Simulation summary

Calculations on zinc-blende CdS with PET-MAD-S 1.6 (machine-learned potential) yield a unit-cell volume of 203.0 Å³, a number of formula units Z of 4 and a volume per atom of 25.37 Å³.
With OFR2, we obtain for cubic BeSrCaFeO6 (No. 216) a unit-cell volume of 495.4 Å³ and a number of formula units Z of 4.
Calculations on cubic MoCu3 (No. 225) with HSE06 yield a unit-cell volume of 203.6 Å³, a number of formula units Z of 4 and a volume per atom of 12.72 Å³.
Calculations on trigonal BaSrPt2As2 (No. 164) with r²SCAN yield a unit-cell volume of 149.0 Å³ and a number of formula units Z of 1.
With SevenNet-0 (machine-learned potential), we obtain for monoclinic SnPbSi4Ge6 (No. 8) a unit-cell volume (Z = 2) of 597.3 Å³ and a volume per atom of 24.89 Å³.
With r²SCAN, we obtain for hexagonal MoBeB (No. 194) a unit-cell volume (6 atoms) of 55.62 Å³.
Calculations on trigonal BaZrTeO6 (No. 149) with r²SCAN yield a unit-cell volume of 145.9 Å³, a number of formula units Z of 1 and a volume per atom of 16.21 Å³.
With vdW-DF2, we obtain for α-SrTa2O6 a unit-cell volume (36 atoms) of 505.8 Å³.
Calculations on tetragonal SiO2 (No. 119) with PBEsol yield a unit-cell volume (Z = 10) of 634.7 Å³ and a volume per atom of 21.16 Å³.
With r²SCAN, we obtain for SrCaBeP2 (Cmc21) a unit-cell volume of 439.5 Å³ and a number of atoms in the cell of 20.
With PET-MAD-S 1.6 (machine-learned potential), we obtain for orthorhombic MgGa2SnN4 (No. 25) a unit-cell volume (8 atoms) of 96.58 Å³.
With LDA, we obtain for NiAs-type VP a unit-cell volume of 50.66 Å³ and a number of formula units Z of 2.
Calculations on Ag5Mn3Cl16 (Cm) with r2SCAN+U+rVV10 yield a unit-cell volume (Z = 2) of 1114 Å³.
With HSE06, we obtain for hexagonal LaLuNi6Cu4 (No. 191) a unit-cell volume (12 atoms) of 169.6 Å³.
Calculations on ZrMoO5 (P-1) with r2SCAN+rVV10 yield a unit-cell volume of 169.1 Å³ and a number of formula units Z of 2.
With r2SCAN+rVV10, we obtain for CaLa3ON3 (R3m) a unit-cell volume (hexagonal axes) of 840.0 Å³, a number of atoms in the cell of 48 and a volume per atom of 17.50 Å³.